TaTi2La2RbO10 (No. 99) by r2SCAN meta-GGA -> magnetic moment per formula unit 0.00 μB
FeSc3C4 (No. 71) by r2SCAN meta-GGA -> magnetic moment per formula unit 0.50 μB
UAs (Pm-3m) by r2SCAN meta-GGA -> magnetic moment per formula unit 2.97 μB
PtRu (No. 129) by r2SCAN meta-GGA -> magnetic moment per formula unit 0.00 μB
LiTaO3 (Pnma) by r2SCAN meta-GGA -> magnetic moment per formula unit 0.00 μB
Ta6Mg4O19 (No. 197) by r2SCAN+rVV10 -> magnetic moment per formula unit 0.00 μB
Na2N3I (No. 14) by r2SCAN meta-GGA -> magnetic moment per formula unit 0.00 μB
PdPtCo6 (No. 123) by DFT-LDA -> magnetic moment per formula unit 11.13 μB
BeB2CN4 (P-6) by HSE06 hybrid DFT -> magnetic moment per formula unit 0.00 μB
HoAlO3 (holmium aluminate) (No. 62) by r2SCAN+rVV10 (remark: 4f moments left out) -> magnetic moment per formula unit 0.00 μB
K2MnO3 (Imma) by r2SCAN+U -> magnetic moment per formula unit 0.00 μB
BeCsSbSe3 (No. 14) by r2SCAN+rVV10 -> magnetic moment per formula unit 0.00 μB
UGdBa2O6 (No. 225) by r2SCAN meta-GGA (remark: the magnetic order is undecided) -> magnetic moment per formula unit 8.0 μB
RhMn2Ge3 (No. 65) by r2SCAN meta-GGA -> magnetic moment per formula unit 0.00 μB
VAgTe2 (No. 166) by RPBE (remark: not the ground state) -> magnetic moment per formula unit 2.09 μB
InCo2Ta (No. 123) by PBEsol+SOC (remark: another spin order may be lower) -> magnetic moment per formula unit 1.18 μB